| Compound | Space group | Method | Cell volume [Å³] | Number of formula units Z | Volume per atom [Å³] |
|---|---|---|---|---|---|
| LaTi2Zn | P4mm | HSE06 hybrid DFT | 83.38 | 1 | 20.85 |